Q: What does HSE06 give for Ga on Zr's site next to Sc on Zr's site in monoclinic ZrO2 (P21/c) (remark: the host may rearrange around Ga_Zr–Sc_Zr(0))?
A: The binding energy of the complex (neutral pair from neutral constituents, energy released on pairing) is 1.60 eV.

Q: What does HSE06 give for a nearest-neighbor Ge_Si–Ge_Si pair in α-quartz SiO2 (P3221, no. 154)?
A: The binding energy of the complex ((Ge_Si–Ge_Si)^0 formed from Ge_Si^0 + Ge_Si^0, energy released on pairing) is 0.01 eV.

Task: estimate the PBE0 result for a nearest-neighbor Sn_Hf–Sr_Hf pair in monoclinic HfO2 (remark: some electrons of Sn_Hf–Sr_Hf(-4) may be the host's own).
Answer: binding energy of the complex ((Sn_Hf–Sr_Hf)^4- formed from Sn_Hf^2- + Sr_Hf^2-, energy released on pairing) -0.60 eV

Task: estimate the HSE06 result for a nearest-neighbor Si_Hf–Va_Hf pair in HfZrO4 (Pc, no. 7) (ordered alloy phase) (remark: Si_Hf–v_Hf(+1) can rearrange into a lower defect; the host may rearrange around Si_Hf–v_Hf(+1); a lower state of Si_Hf–v_Hf(+1) may be missing; v_Hf(0) can rearrange into a lower defect; the host may rearrange around v_Hf(0); v_Hf can rearrange into a lower defect).
Answer: binding energy of the complex ((Si_Hf–Va_Hf)^+ formed from Si_Hf^+ + Va_Hf^0, energy released on pairing) 1.03 eV

Q: What does PBE0 give for a nearest-neighbor Hf_In–Zr_In pair in cubic In2O3?
A: The binding energy of the complex ((Hf_In–Zr_In)^2+ formed from Hf_In^+ + Zr_In^+, energy released on pairing) is -0.28 eV.

Task: estimate the r²SCAN result for a nearest-neighbor B_C–P_Si pair in 3C-SiC (F-43m, no. 216).
Answer: binding energy of the complex ((B_C–P_Si)^+ formed from B_C^0 + P_Si^+, energy released on pairing) 0.77 eV and binding energy of the complex ((B_C–P_Si)^0 formed from B_C^- + P_Si^+, energy released on pairing) 1.21 eV

Q: What does r²SCAN give for a nearest-neighbor C_Si–Ni_i pair in Si-I?
A: The binding energy of the complex ((C_Si–Ni_i)^0 formed from C_Si^0 + Ni_i^0, energy released on pairing) is 0.14 eV.

Task: estimate the r²SCAN result for a nearest-neighbor B_Ga–F_i pair in alpha-GaN (remark: B_Ga–F_i can rearrange into a lower defect; F_i can rearrange into a lower defect).
Answer: binding energy of the complex ((B_Ga–F_i)^0 formed from B_Ga^0 + F_i^0, energy released on pairing) 1.16 eV and binding energy of the complex ((B_Ga–F_i)^- formed from B_Ga^0 + F_i^-, energy released on pairing) -0.02 eV

Task: estimate the r²SCAN result for a nearest-neighbor Al_La–Va_La pair in hexagonal La2O3 (remark: Al_La–v_La can rearrange into a lower defect).
Answer: binding energy of the complex ((Al_La–Va_La)^3- formed from Al_La^0 + Va_La^3-, energy released on pairing) 0.41 eV

Q: What does PBE0 give for C on O's site next to Li on Ga's site in beta-Ga2O3 (C2/m) (remark: C_O–Li_Ga(-1) has rearranged away from the named sites)?
A: The binding energy of the complex ((C_O–Li_Ga)^- formed from C_O^+ + Li_Ga^2-, energy released on pairing) is 1.43 eV.

Q: What does HSE06 give for Mg on Si's site next to Mg on Si's site in beta-Si3N4 (P63/m) (remark: the host may rearrange around Mg_Si–Mg_Si(+1); a lower state of Mg_Si–Mg_Si(+1) may be missing)?
A: The binding energy of the complex (EF at the VBM, energy released on pairing) is 1.88 eV.

Task: estimate the HSE06 result for a nearest-neighbor Si_Ge–Y_Ge pair in α-quartz GeO2 (P3121, no. 152) (remark: Si_Ge–Y_Ge can rearrange into a lower defect; the host may rearrange around Si_Ge–Y_Ge(+2); Y_Ge can rearrange into a lower defect; the host may rearrange around Y_Ge(+2); a lower state of Y_Ge(+2) may be missing).
Answer: binding energy of the complex ((Si_Ge–Y_Ge)^2+ formed from Si_Ge^0 + Y_Ge^2+, energy released on pairing) 0.06 eV

Q: What does PBE0 give for a nearest-neighbor Ge_Al–Va_Al pair in wurtzite AlN (P63mc, no. 186) (remark: v_Al can rearrange into a lower defect)?
A: The binding energy of the complex ((Ge_Al–Va_Al)^2+ formed from Ge_Al^+ + Va_Al^+, energy released on pairing) is -0.51 eV, the binding energy of the complex ((Ge_Al–Va_Al)^+ formed from Ge_Al^+ + Va_Al^0, energy released on pairing) is 0.27 eV, the binding energy of the complex ((Ge_Al–Va_Al)^0 formed from Ge_Al^+ + Va_Al^-, energy released on pairing) is 0.89 eV, the binding energy of the complex ((Ge_Al–Va_Al)^- formed from Ge_Al^+ + Va_Al^2-, energy released on pairing) is 1.29 eV and the binding energy of the complex ((Ge_Al–Va_Al)^2- formed from Ge_Al^+ + Va_Al^3-, energy released on pairing) is 1.74 eV.